Computed values

Y4Bi3Te in I4/mmm by r²SCAN+rVV10 → n(Y 4d) per atom summed over filled states 2.0, n(Bi 6s) per atom summed over filled states 1.6, occupied Bi 6s band center relative to the Fermi level -11.39 eV, n(Bi 6p) per atom summed over filled states 3.9, occupied Bi 6p band center relative to the Fermi level -2.83 eV, n(Te 5s) per atom summed over filled states 1.6
SrMgBe2H8 in P-3 by DFT-r2SCAN → n(H 1s) per atom summed over filled states 1.3, H 1s-band center vs. VBM (occupied states) -1.99 eV
RbCeCdSe3 in Cmcm, orthorhombic by r²SCAN+rVV10 → n(Rb 4p) per atom summed over filled states 6.0, Rb 4p-band center vs. VBM (occupied states) -11.64 eV, n(Ce 5d) per atom summed over filled states 1.8, n(Ce 4f) per atom summed over filled states 1.3, Ce 4f-band center vs. VBM (occupied states) -0.26 eV, n(Cd 4d) per atom summed over filled states 10
Cs3PaPu3Se8 in R-3m, rhombohedral by r²SCAN+rVV10 → n(Pu 5f) per atom summed over filled states 5.3, Pu 5f-band center vs. VBM (occupied states) -1.15 eV, n(Se 4p) per atom summed over filled states 4.6, Se 4p-band center vs. VBM (occupied states) -2.95 eV
La3IrAg in P-1, triclinic by DFT-r2SCAN → n(Ag 4d) per atom summed over filled states 9.8, occupied Ag 4d band center relative to the Fermi level -4.92 eV
BaCo2P2 in I4/mmm, tetragonal by DFT-r2SCAN → n(Ba 5p) per atom summed over filled states 6.0, occupied Ba 5p band center relative to the Fermi level -13.99 eV, n(Co 3d) per atom summed over filled states 8.0, occupied Co 3d band center relative to the Fermi level -2.32 eV, n(P 3p) per atom summed over filled states 4.0, occupied P 3p band center relative to the Fermi level -4.27 eV
La2B5 in C2/c by DFT-r2SCAN → n(La 5d) per atom summed over filled states 2.0, occupied La 5d band center relative to the Fermi level -2.92 eV, n(La 4f) per atom summed over filled states 0.2, occupied La 4f band center relative to the Fermi level -2.38 eV, n(B 2p) per atom summed over filled states 2.3, occupied B 2p band center relative to the Fermi level -4.41 eV
Ca3Pd2In3Ge in P-62m, hexagonal by DFT-r2SCAN → n(Pd 4d) per atom summed over filled states 9.6, occupied Pd 4d band center relative to the Fermi level -2.88 eV, n(In 5s) per atom summed over filled states 1.4, occupied In 5s band center relative to the Fermi level -5.25 eV, n(In 5p) per atom summed over filled states 2.3, occupied In 5p band center relative to the Fermi level -2.49 eV
Sr2ZnIn in Fm-3m by DFT-r2SCAN → n(Zn 3d) per atom summed over filled states 10, occupied Zn 3d band center relative to the Fermi level -7.11 eV, n(In 5s) per atom summed over filled states 1.6, occupied In 5s band center relative to the Fermi level -5.09 eV, n(In 5p) per atom summed over filled states 3.4, occupied In 5p band center relative to the Fermi level -0.90 eV
NiRhCu2 in C2/m by DFT-r2SCAN → n(Ni 3d) per atom summed over filled states 8.8, occupied Ni 3d band center relative to the Fermi level -1.70 eV, n(Rh 4d) per atom summed over filled states 8.4, occupied Rh 4d band center relative to the Fermi level -2.80 eV, n(Cu 3d) per atom summed over filled states 9.7, occupied Cu 3d band center relative to the Fermi level -2.78 eV
CsB3O5 in P2_12_12_1, orthorhombic by DFT-r2SCAN → n(Cs 5p) per atom summed over filled states 5.9, Cs 5p-band center vs. VBM (occupied states) -6.04 eV, n(B 2p) per atom summed over filled states 1.1, B 2p-band center vs. VBM (occupied states) -4.76 eV, n(O 2p) per atom summed over filled states 4.9, O 2p-band center vs. VBM (occupied states) -2.70 eV
CsBa(BH4)3 in P2_12_12, orthorhombic by DFT-r2SCAN → n(H 1s) per atom summed over filled states 1.0, H 1s-band center vs. VBM (occupied states) -1.82 eV
Rb3NpPu2S6 in C2/m, monoclinic by r²SCAN+rVV10 → n(Pu 5f) per atom summed over filled states 5.3, Pu 5f-band center vs. VBM (occupied states) -0.82 eV, n(S 3p) per atom summed over filled states 4.7, S 3p-band center vs. VBM (occupied states) -3.00 eV
Ba2Mg3Zn2 in C2/m, monoclinic by DFT-r2SCAN → n(Ba 5p) per atom summed over filled states 6.0, occupied Ba 5p band center relative to the Fermi level -14.14 eV, n(Zn 3d) per atom summed over filled states 10, occupied Zn 3d band center relative to the Fermi level -7.27 eV
ScHfGa3 in Cmcm, orthorhombic by DFT-r2SCAN → n(Ga 4p) per atom summed over filled states 2.3, occupied Ga 4p band center relative to the Fermi level -3.48 eV
Rh4SiSb3 in Pm, monoclinic by DFT-r2SCAN → n(Rh 4d) per atom summed over filled states 8.5, occupied Rh 4d band center relative to the Fermi level -3.09 eV, n(Si 3p) per atom summed over filled states 2.6, occupied Si 3p band center relative to the Fermi level -3.98 eV, n(Sb 5s) per atom summed over filled states 1.6, occupied Sb 5s band center relative to the Fermi level -10.40 eV
MnPt3Zn in C2/c, monoclinic by DFT-r2SCAN → n(Mn 3d) per atom summed over filled states 5.5, occupied Mn 3d band center relative to the Fermi level -3.12 eV, n(Pt 5d) per atom summed over filled states 9.1, occupied Pt 5d band center relative to the Fermi level -3.35 eV, n(Zn 3d) per atom summed over filled states 10, occupied Zn 3d band center relative to the Fermi level -7.36 eV
C13H28N2O13 in P1, triclinic by r²SCAN+rVV10 → n(N 2p) per atom summed over filled states 4.0, N 2p-band center vs. VBM (occupied states) -4.82 eV
Cs4ThMo4O16 in P2/c by DFT-r2SCAN → n(Mo 4d) per atom summed over filled states 3.4, Mo 4d-band center vs. VBM (occupied states) -3.30 eV, n(O 2p) per atom summed over filled states 4.8, O 2p-band center vs. VBM (occupied states) -1.66 eV
CaLaSi4 in I-4m2 by DFT-r2SCAN → n(La 5d) per atom summed over filled states 2.4, occupied La 5d band center relative to the Fermi level -2.84 eV, n(La 4f) per atom summed over filled states 0.2, occupied La 4f band center relative to the Fermi level -1.65 eV, n(Si 3p) per atom summed over filled states 3.0, occupied Si 3p band center relative to the Fermi level -3.80 eV
Ba5InBr5 in C2/m, monoclinic by r²SCAN+rVV10 → n(Br 4p) per atom summed over filled states 5.8, occupied Br 4p band center relative to the Fermi level -5.58 eV
Ag4InAl2 in P3m1, trigonal by DFT-r2SCAN → n(Al 3p) per atom summed over filled states 2.4, occupied Al 3p band center relative to the Fermi level -3.97 eV
Dy(SeO3)Cl in Pnma, orthorhombic by DFT-r2SCAN → n(Dy 5d) per atom summed over filled states 1.2, Dy 5d-band center vs. VBM (occupied states) -2.67 eV, n(Se 4p) per atom summed over filled states 2.1, Se 4p-band center vs. VBM (occupied states) -4.55 eV, n(Cl 3p) per atom summed over filled states 5.5, Cl 3p-band center vs. VBM (occupied states) -1.14 eV
BaZnOS in P3m1, trigonal by DFT-r2SCAN → n(Ba 5p) per atom summed over filled states 5.8, Ba 5p-band center vs. VBM (occupied states) -10.77 eV, n(Zn 3d) per atom summed over filled states 10, Zn 3d-band center vs. VBM (occupied states) -5.49 eV, n(O 2p) per atom summed over filled states 5.4, O 2p-band center vs. VBM (occupied states) -1.30 eV
CrBAsO in Pmc2_1, orthorhombic by DFT-r2SCAN → n(Cr 3d) per atom summed over filled states 4.9, occupied Cr 3d band center relative to the Fermi level -1.66 eV, n(B 2p) per atom summed over filled states 1.5, occupied B 2p band center relative to the Fermi level -6.35 eV, n(As 4s) per atom summed over filled states 1.5, occupied As 4s band center relative to the Fermi level -11.71 eV
La5Ga2Al in I4/mcm, tetragonal by DFT-r2SCAN → n(Ga 4p) per atom summed over filled states 2.2, occupied Ga 4p band center relative to the Fermi level -1.36 eV, n(Al 3p) per atom summed over filled states 2.2, occupied Al 3p band center relative to the Fermi level -1.13 eV
ScFeRuP2 in I-4m2 by DFT-r2SCAN → n(P 3p) per atom summed over filled states 3.5, occupied P 3p band center relative to the Fermi level -5.61 eV
Y3ZnGa3Ge2 in P-62m, hexagonal by DFT-r2SCAN → n(Ga 4p) per atom summed over filled states 2.3, occupied Ga 4p band center relative to the Fermi level -3.57 eV, n(Ge 4s) per atom summed over filled states 1.3, occupied Ge 4s band center relative to the Fermi level -8.98 eV, n(Ge 4p) per atom summed over filled states 2.9, occupied Ge 4p band center relative to the Fermi level -3.02 eV
CdNiPt2O6 in Cmmm, orthorhombic by r²SCAN+U → n(O 2p) per atom summed over filled states 5.0, O 2p-band center vs. VBM (occupied states) -4.81 eV
CuC3N3H4Br in P-1, triclinic by r²SCAN+rVV10 → n(Cu 3d) per atom summed over filled states 9.8, Cu 3d-band center vs. VBM (occupied states) -0.79 eV, n(C 2p) per atom summed over filled states 2.3, C 2p-band center vs. VBM (occupied states) -7.07 eV, n(N 2p) per atom summed over filled states 2.8, N 2p-band center vs. VBM (occupied states) -6.17 eV
C18H16O5S in P-1, triclinic by r²SCAN+rVV10 → n(C 2p) per atom summed over filled states 2.7, C 2p-band center vs. VBM (occupied states) -5.23 eV, n(H 1s) per atom summed over filled states 0.7, H 1s-band center vs. VBM (occupied states) -5.67 eV, n(O 2p) per atom summed over filled states 4.5, O 2p-band center vs. VBM (occupied states) -3.82 eV
La2MnAlO6 in P4/mmm by r²SCAN+U → n(Al 3p) per atom summed over filled states 0.6, occupied Al 3p band center relative to the Fermi level -6.26 eV, n(O 2p) per atom summed over filled states 5.0, occupied O 2p band center relative to the Fermi level -4.67 eV